Crystal	Space group	Case	Method	Remark	Result
monoclinic Ag6 O20 Te4 W3	C2/c	self-trapped hole (STH)	DFT-r2SCAN	-	energy gain of the trapped state over the delocalized state 0.73 eV; level position above the VBM 1.47 eV; lattice deformation energy 0.74 eV; activation energy for hopping 0.21 eV
WSi2 deposited on ZnS(110)	-	-	DFT-r2SCAN	-	interface energy E_int 1.93 J m-2
Ba2Zr7O16	R-3	-	DFT-r2SCAN	-	modulus of rigidity 86 GPa; elastic modulus 224 GPa
SrLaCrRuO6	P21	-	DFT-r2SCAN	-	bulk modulus B0 185 GPa
antifluorite dimagnesium plumbide	-	-	DFT-r2SCAN	-	static dielectric constant κ 25.6
Os4GeSi5	P21212	-	DFT-r2SCAN	-	volume per atom 14.2 Å³/atom
hexagonal B8 Mn1 Os3	P6_3/mmc	-	DFT-PBEsol	-	bulk modulus B0 341 GPa
Ba2SrAl2P4	C2/m	-	r²SCAN+rVV10	-	ratio of bulk to shear moduli (K/G) 1.64; speed of longitudinal sound waves 4.71 km s⁻¹; shear wave velocity 2.73 km s⁻¹; vm 3.03 km s⁻¹; Debye temperature 304 K; lower limit of lattice thermal conductivity 0.64 W m-1 K-1
tetragonal Fe4 Hf5 Pd1	P4/mmm	(101) slab, 9.1 Å film	DFT-HSE06	-	computed Eg 0.00 eV
hexagonal C1 Cd1 F1 K1 O3	P-6m2	-	GLLB-SC	doubtful	directional harmonic mean hole mass ⟨1/mh*⟩⁻¹ 5.737 m₀
rhombohedral Cu2 Pt1 Sc4 Zn1	R-3m	-	DFT-r2SCAN	-	Zn quadrupolar coupling constant CQ (absolute value) 4.00 MHz; max. NQR freq. (Zn) 1.20 MHz
Cu2O	Pn-3m	Cl on O's site next to a vacancy of Cu	DFT-HSE06	-	binding energy Eb ((Cl_O-V_Cu)^0 formed from Cl_O^+1 + V_Cu^-1, positive = bound) 1.99 eV; binding energy Eb ((Cl_O-V_Cu)^-1 formed from Cl_O^0 + V_Cu^-1, positive = bound) 1.47 eV
tetragonal Cd4 Mg1 O5	I-4	-	r²SCAN + SOC	The undoped crystal's own electrons and holes change the coefficient by 10 μV/K or more up to 10¹⁸ per cm³ at 600 K and up to 10¹⁹ at 900 K, and the second set's often at heavier doping and lower temperature too. Those values, of which some even have their sign reversed, hang on the gap, and on giving electrons and holes the same relaxation time. r2SCAN usually makes a gap too narrow. HSE06 gives these bands a gap of 1.62 eV	undoped electrical conductivity over relaxation time at 600 K 0.014 ×10¹⁸ per Ω m s; undoped electrical conductivity over relaxation time at 900 K 0.22 ×10¹⁸ per Ω m s
tetragonal As1 Co1 Zr1	P4/nmm	on the lattice of ZrIrAs	PBEsol+DMFT	-	max. long-lived d moment (PM state) 0.379 μB; max. instantaneous d moment 1.517 μB; quasiparticle mass renormalisation 1.448
monoclinic F1 O4 P1 Zn2	C2/c	-	DFT-HSE06	-	computed Eg 5.49 eV
tetragonal B1 Co2 Ni1 Y1	P4/mmm	-	DFT-r2SCAN	-	bare intraband plasma frequency ħω_p 1.79 eV; energy of the lowest plasmon mode 14.52 eV; localised surface plasmon Q factor (−ε1/ε2) for 633 nm light 0.07; solar-weighted absorptance of an optically thick sample 46 %; visible light transmittance of a 10 nm film 27 %; average interband contribution to Im(ε) in the 800–2500 nm range 37